DFT-r2SCAN gives MgNi(CO₃)₂ (space group R3̄, #148) a unit cell volume (hexagonal axes) of 273.0 Å³ and a number of formula units Z of 3.
r²SCAN+D3(BJ)-ATM gives Sb₄S₅ (space group P2₁, #4) a unit cell volume of 534.8 Å³, a number of formula units Z of 2 and a volume per atom of 29.71 Å³.
r²SCAN+rVV10 gives K₂MgInCl₆ (space group R3̄m, #166) a unit cell volume (hexagonal axes) of 1767 Å³, a number of atoms in the cell of 60 and a volume per atom of 29.45 Å³.
DFT-r2SCAN gives germanium diarsenide (space group Pnma, #62) a unit cell volume of 285.5 Å³ and a number of formula units Z of 4.
r²SCAN+rVV10 predicts that thallous dihydrogen phosphate (space group P1̄, #2) has a unit cell volume of 804.5 Å³ and a number of atoms in the cell of 64.
r²SCAN+rVV10 gives LaC₉ (space group P6/mmm, #191) a unit cell volume of 452.0 Å³, a number of formula units Z of 4 and a volume per atom of 11.30 Å³.
DFT-r2SCAN gives Ca₂CuZn (space group Amm2, #38) a unit cell volume of 199.8 Å³ and a number of atoms in the cell of 8.
DFT-PBEsol gives Sr₂Au₃Al₄As (space group P4̄m2, #115) a unit cell volume (10 atoms) of 209.3 Å³.